First-principles data

When CsPd2H in Fd-3m is calculated with DFT-r2SCAN, the volume of the conventional unit cell is 603.8 Å³, the number of formula units Z is 8 and the volume per atom is 18.87 Å³.
We ran DFT-r2SCAN on Hf₂V₃Zn in P6₃/mmc, #194 and found that its volume of the conventional unit cell (12 atoms) is 198.1 Å³ and its volume per atom is 16.51 Å³.
We ran DFT-HSE06 on Be2Si2P3As in C2 and found that its volume of the conventional unit cell (16 atoms) is 273.0 Å³ and its volume per atom is 17.06 Å³.
We ran r²SCAN+rVV10 on Na₃Br in P4/nmm, #129 and found that its volume of the conventional unit cell (Z = 2) is 264.4 Å³.
When beta-MgPd₃ in Pm-3m, #221 is calculated with DFT-PBE, the volume of the conventional unit cell is 62.43 Å³ and the number of atoms in the cell is 4.
We ran PET-OMat-S (machine-learned potential) on ZrHf2TaSi8 in C222 and found that its volume of the conventional unit cell (Z = 2) is 382.4 Å³ and its volume per atom is 15.94 Å³.
When Mg₂ZrGeO₆ in R3, #146 is calculated with MACE-MPA-0 (machine-learned potential), the volume of the conventional unit cell (hexagonal axes, Z = 3) is 327.5 Å³.
When Pb₄Te₃S in Cmmm, #65 is calculated with PET-OMAD-S (machine-learned potential), the volume of the conventional unit cell is 935.7 Å³ and the number of atoms in the cell is 32.
When CaIr4Ge2 in P42/mnm is calculated with DFT-r2SCAN, the volume of the conventional unit cell is 231.4 Å³, the number of atoms in the cell is 14 and the volume per atom is 16.53 Å³.
When InAl₂AsSb₂ in Cm, #8 is calculated with DFT-PBE, the volume of the conventional unit cell is 356.2 Å³ and the number of atoms in the cell is 12.
We ran DFT-r2SCAN on YTa₃N₆ in P2₁/m, #11 and found that its volume of the conventional unit cell is 227.8 Å³, its number of atoms in the cell is 20 and its volume per atom is 11.39 Å³.
When Cu₃PdNbS₄ in P-43m, #215 is calculated with DFT-PBE, the volume of the conventional unit cell (9 atoms) is 167.1 Å³ and the volume per atom is 18.57 Å³.
When K₃VO₄ (tripotassium orthovanadate) in I-42m, #121 is calculated with DFT (LDA), the volume of the conventional unit cell is 297.8 Å³ and the number of atoms in the cell is 16.
We ran DFT-r2SCAN on Mg2PtSn in P63/mmc and found that its volume of the conventional unit cell (8 atoms) is 155.9 Å³.
We ran DFT-PBE on Nb₂Si₂CGe₃ in Cmm2, #35 and found that its volume of the conventional unit cell (Z = 4) is 548.3 Å³.
When AuNaTe₄ in P2/c, #13 is calculated with DFT-PBE, the volume of the conventional unit cell (12 atoms) is 407.5 Å³.
When LuMg2Zn4 in I4/mmm is calculated with DFT-PBE, the volume of the conventional unit cell (14 atoms) is 257.2 Å³ and the volume per atom is 18.37 Å³.
We ran MACE-MPA-0 (machine-learned potential) on HfTa3Pt8 in Immm and found that its volume of the conventional unit cell is 400.6 Å³ and its number of formula units Z is 2.
We ran DFT-PBEsol on Y₂Zr₆N₇ in Fm-3m, #225 and found that its volume of the conventional unit cell (60 atoms) is 794.4 Å³.
We ran RPBE+D3 on Li2LaSn in Fm-3m and found that its volume of the conventional unit cell is 347.1 Å³ and its number of atoms in the cell is 16.
We ran PET-OMat-S (machine-learned potential) on Mn₃Ga in P6₃/mmc, #194 (remark: not the ground state) and found that its volume of the conventional unit cell is 96.97 Å³ and its number of formula units Z is 2.
When CdAg in Pm-3m is calculated with DFT (LDA), the volume of the conventional unit cell is 34.61 Å³ and the number of formula units Z is 1.
When tiemannite (mercury(II) selenide) is calculated with optB88-vdW, the volume of the conventional unit cell (8 atoms) is 243.8 Å³.
We ran Stillinger-Weber (force field) on Zn₄Te₃S in P-43m, #215 and found that its volume of the conventional unit cell is 208.7 Å³, its number of atoms in the cell is 8 and its volume per atom is 26.08 Å³.